{"formula": "BPH6", "sg": "R3", "xc": "r2SCAN+rVV10", "formation energy [eV per atom]": -0.09}
{"formula": "HgCdZn2TeSe3", "sg": "Pm", "xc": "LDA", "remark": "doubtful: it includes the strain energy of another functional's geometry", "formation energy [eV per atom]": -0.34}
{"formula": "NaTcO(PO4)", "sg": "C2/c", "xc": "r²SCAN", "formation energy [eV per atom]": -2.15}
{"formula": "InGa3As3Sb", "sg": "P3m1", "xc": "LDA", "formation energy [eV per atom]": -0.20}
{"formula": "Al3.778B0.222C3", "sg": "R-3m", "case": "random alloy", "xc": "r²SCAN", "formation energy [eV per atom]": -0.17}
{"formula": "Fr5BrClI3", "sg": "P-1", "case": "P1 configuration, 42% heteroatomic pairs", "xc": "r²SCAN", "formation energy [eV per atom]": -1.92}
{"formula": "Y3Sc2InN6", "sg": "P3m1", "xc": "PET-OMat-S (machine-learned potential)", "formation energy [eV per atom]": -1.47}
{"formula": "Gd24ScGa7O48", "sg": "Cm", "xc": "r²SCAN", "formation energy [eV per atom]": -3.39}